Crystal, Symmetry, Method, Density of states at the Fermi energy [per eV per atom]
CeAsS, Pnma, r²SCAN, 0.21
Ir₆RhCo, P4/mmm, r²SCAN, 0.78
SnAlAu₆, C2/m, r²SCAN, 0.26
CaCr₃B₄O₁₂, R32, r2SCAN+U, 0.26
Sn₆NiMgSr₂, P3̄m1, r²SCAN, 0.55
NiRh14Ir, Amm2, r²SCAN, 1.24
Au₂RuLa₃, Cmmm, r²SCAN, 0.66
ZnPt₂Ni₈, C2/m, r²SCAN, 0.91
AgCu₄Pt, P1̄, r²SCAN, 0.34
HfLaSb, I4/mmm, r2SCAN+rVV10, 0.76
Sr8In2P, C2/m, r²SCAN, 0.60
BiFe₂Sc₆, Immm, r²SCAN, 0.63
Zr₂HfMgC, P4/mmm, r²SCAN, 0.45
Fe₃Ti₂Ge₂, R3m, r²SCAN, 0.23
GaPt₆Sr₂B, R3̄m, r²SCAN, 0.33
Mg11Pd4Au9, Cmmm, r²SCAN, 0.30
Ce₂C₂Cl, C2/c, r²SCAN, 0.49
IrFeK₂O₆, Fm3̄m, r2SCAN+U, 0.42
RhNi₂Mo, I4̄m2, r²SCAN, 0.78
MgGaBi, Pnma, r2SCAN+rVV10, 0.17
AlRh₄Hf₃, P4/mmm, r²SCAN, 0.59
InAu₃Pd₃, R3̄m, r²SCAN, 0.27
Ga₂Au₂MgY, P3̄m1, r²SCAN, 0.44
ordered MnGa₀.₂₅Al₀.₇₅, Pmmm, r²SCAN, 0.35